Calculated properties

r2SCAN meta-GGA predicts that Ta6Nb5Pt (Immm) has a ΔE_hull of 10 meV per atom, a cohesive energy Ec of 7.30 eV atom⁻¹, a D(EF) of 0.88 per eV per atom, an unenhanced Sommerfeld coefficient γ of 25.0 mJ/(mol K²), a mass per unit volume of 13.68 g cm⁻³ and a heat of formation with spin-orbit effects included of -0.170 eV atom⁻¹.
PBEsol+DMFT gives a thin film exposing the (101̄0) face of Ga₂Pd₂ScLa (approximately 12 Å thick, with In on the outermost Ga sites) an electronic specific heat coefficient of 11.766 mJ/(mol K²).
r2SCAN meta-GGA gives In₈Ag₃Ba₃ (Immm, no. 71) a ΔE_hull of 53 meV per atom, a cohesive energy Ec of 2.85 eV atom⁻¹, a D(EF) of 0.39 per eV per atom, an unenhanced Sommerfeld coefficient γ of 12.9 mJ/(mol K²) and a mass per unit volume of 7.04 g cm⁻³.
PBEsol+DMFT predicts that AlFe₄Ge₃ (Im3̄m, no. 229) has an electronic specific heat coefficient of 8.872 mJ/(mol K²).